{"formula": "rhombohedral Ru2Ba6N6O", "sg": "R-3", "xc": "HSE06", "remark": "doubtful: the cells may be in different spin or electronic states, so their differences needn't come from the stated change; other calculations of this phase find no net moment", "magnetic moment [μB/formula unit]": 4.00}
{"formula": "(H3O)2LiAlF6", "sg": "P-3m1", "xc": "r2SCAN+rVV10", "magnetic moment [μB/formula unit]": 0.00}
{"formula": "monoclinic SnRuSr2O6", "sg": "C2/m", "xc": "PBE", "remark": "another spin order may be lower", "magnetic moment [μB/formula unit]": 2.0}
{"formula": "tetragonal Cu4Rh2Ba2P5", "sg": "I4/mmm", "xc": "r²SCAN", "magnetic moment [μB/formula unit]": 0.00}
{"formula": "MnO", "sg": "Pm-3m", "xc": "r2SCAN+U", "magnetic moment [μB/formula unit]": 0.00}
{"formula": "CoFe", "sg": "Cmme", "xc": "WC", "remark": "another spin order may be lower", "magnetic moment [μB/formula unit]": 4.28}
{"formula": "monoclinic PtCoSr3O6", "sg": "C2/c", "xc": "r2SCAN+U", "magnetic moment [μB/formula unit]": 3.00}
{"formula": "Ni4B", "sg": "R-3m", "xc": "WC", "remark": "another spin order may be lower", "magnetic moment [μB/formula unit]": 0.66}
{"formula": "orthorhombic VLiO2", "sg": "Cmc21", "xc": "r2SCAN+U", "magnetic moment [μB/formula unit]": 0.00}
{"formula": "α-molybdenum trichloride", "sg": "C2/m", "xc": "LDA", "magnetic moment [μB/formula unit]": 0.00}
{"formula": "tetragonal TiCdCu2Te4", "sg": "P-42m", "xc": "r²SCAN", "magnetic moment [μB/formula unit]": 0.00}
{"formula": "HgCr2O7", "sg": "R-3c", "xc": "r2SCAN+U", "magnetic moment [μB/formula unit]": 0.00}
{"formula": "rhombohedral Ni3IrV4", "sg": "R-3m", "xc": "r²SCAN", "remark": "doubtful; another spin order may be lower", "magnetic moment [μB/formula unit]": 2.51}
{"formula": "tetragonal Sn4MnTe4Se", "sg": "I4", "xc": "HSE06", "remark": "another spin order may be lower", "magnetic moment [μB/formula unit]": 5.0}
{"formula": "tetragonal Nb2ZrB2", "sg": "P4/mbm", "xc": "r²SCAN", "magnetic moment [μB/formula unit]": 0.00}
{"formula": "orthorhombic NdSrSbS4", "sg": "Pnma", "xc": "r2SCAN+rVV10", "remark": "4f moments left out", "magnetic moment [μB/formula unit]": 0.00}
{"formula": "orthorhombic Co4Mn3Ge", "sg": "Fmmm", "xc": "r²SCAN", "remark": "another spin order may be lower", "magnetic moment [μB/formula unit]": 13.04}
{"formula": "Y2PtBiSb", "sg": "P-6m2", "xc": "r2SCAN+D4", "magnetic moment [μB/formula unit]": 0.00}
{"formula": "orthorhombic InCoNa2F7", "sg": "Ima2", "xc": "PBE+U", "remark": "another spin order may be lower", "magnetic moment [μB/formula unit]": 3.00}
{"formula": "hexagonal Sn2AlYb2Li", "sg": "P-6m2", "xc": "r²SCAN", "magnetic moment [μB/formula unit]": 0.00}
{"formula": "Tb2O2Te", "sg": "I4/mmm", "xc": "PBE", "remark": "4f moments left out", "magnetic moment [μB/formula unit]": 0.00}
{"formula": "V4ReSi3", "sg": "I4/mcm", "xc": "r²SCAN", "magnetic moment [μB/formula unit]": 0.00}
{"formula": "rhombohedral lead(II) sulfide (PbS)", "sg": "R-3m", "xc": "rev-vdW-DF2", "magnetic moment [μB/formula unit]": 0.00}
{"formula": "tetragonal RhCrCe2P2O2", "sg": "P-4m2", "xc": "r²SCAN", "magnetic moment [μB/formula unit]": 1.90}
{"formula": "triclinic AlNaGe5", "sg": "P1", "xc": "r2SCAN+rVV10", "magnetic moment [μB/formula unit]": 0.00}
{"formula": "rhombohedral MoV2TaS6", "sg": "R3", "xc": "PBE", "remark": "doubtful; another spin order may be lower", "magnetic moment [μB/formula unit]": 2.82}
{"formula": "orthorhombic MnTiLa2O7", "sg": "Cmc21", "xc": "r²SCAN", "remark": "another spin order may be lower", "magnetic moment [μB/formula unit]": 3.00}
{"formula": "alpha-Mg2V2O7", "sg": "P21/c", "xc": "HSE06", "magnetic moment [μB/formula unit]": 0.00}
{"formula": "trigonal AgLi4B4", "sg": "P-3m1", "xc": "r²SCAN", "magnetic moment [μB/formula unit]": 0.00}
{"formula": "rhombohedral nickel stannate (NiSnO3)", "sg": "R-3", "xc": "r2SCANh", "magnetic moment [μB/formula unit]": 0.00}
{"formula": "orthorhombic Al3ScN4", "sg": "Pmn21", "xc": "HSE06", "magnetic moment [μB/formula unit]": 0.00}
{"formula": "tetragonal Ni2PtCoFe2", "sg": "P4mm", "xc": "r²SCAN", "remark": "another spin order may be lower", "magnetic moment [μB/formula unit]": 9.54}